crystal & space group & case & method & result & expt. \\
\hline
carlinite (Tl$_2$S) & - & - & optB86b-vdW & enthalpy of formation -0.36 eV per atom & Tl2S (anti-CdI2 type): formation enthalpy = -97 kJ/mol \\
Ag1 Hg3 O6 Sb1 & No. 167 & - & DFT-r2SCAN & C11 81.3 GPa; C12 32.0 GPa; C13 31.7 GPa; C33 111 GPa; C44 20.5 GPa; C14 -2.2 GPa & - \\
C$_9$H$_{12}$F$_9$OP & No. 161 & - & DFT-HSE06 & calculated smallest direct band-gap energy E$_g$,dir 7.46 eV; calculated E$_g$^SOC 7.46 eV & - \\
Ba1 S3 Te1 & No. 62 & H interstitial defect (H$_\text{i}$), in the growth that favours it most & r2SCAN+rVV10 with HSE06 band edges & formation energy (E$_F$ = E$_g$/2) 1.27 eV & - \\